{"compound": "AlBNSb", "space_group": "P-6m2", "method": "r²SCAN+rVV10", "unit cell volume [Å³]": 79.99, "number of atoms in the cell": 4}
{"compound": "lithia", "space_group": "Fm-3m", "method": "WC", "unit cell volume (Z = 4) [Å³]": 96.71, "volume per atom [Å³]": 8.059}
{"compound": "CsPbBr3", "space_group": "P-1", "method": "r²SCAN+rVV10", "unit cell volume (20 atoms) [Å³]": 800.6}
{"compound": "CdSrBaAs2", "space_group": "Cmc21", "method": "PET-OMAD-S+D3(BJ) (machine-learned potential)", "unit cell volume [Å³]": 559.2, "number of formula units Z": 4}